Simulation summary

LiTi₂O₄ spinel was studied in BLYP, where its unit cell volume (Z = 8) equals 618.8 Å³ and its volume per atom equals 11.05 Å³.

orthorhombic SeO₂ (space group Aea2, no. 41) was studied in r²SCAN+D3(BJ) (remark: doubtful), where its volume of the conventional unit cell equals 193.3 Å³ and its number of formula units Z equals 4.

tetragonal Sc₅Sb₄Se (space group I4/m, no. 87) was studied in r2SCAN, where its volume of the conventional unit cell equals 489.2 Å³, its number of atoms in the cell equals 20 and its volume per atom equals 24.46 Å³.

PtInGa (space group F-43m) was studied in PET-OMAD-S (machine-learned potential), where its unit-cell volume (Z = 4) equals 235.3 Å³.

trigonal CoNiCu₉Al (space group P3m1, no. 156) was studied in PET-OMat-S (machine-learned potential), where its unit cell volume equals 142.0 Å³ and its number of atoms in the cell equals 12.

Within HSE06, PbSn2ZnS4 (space group Cm) is found to have a cell volume (Z = 2) of 412.3 Å³ and a volume per atom of 25.77 Å³.

hexagonal ReWSe₂Te₂ (space group P6̄m2, no. 187) was studied in rev-vdW-DF2, where its unit cell volume equals 139.3 Å³, its number of formula units Z equals 1 and its volume per atom equals 23.22 Å³.

Within MACE-MPA-0 (machine-learned potential), tetragonal Al₄Sn (space group I4/m, no. 87) is found to have a cell volume of 184.4 Å³ and a number of formula units Z of 2.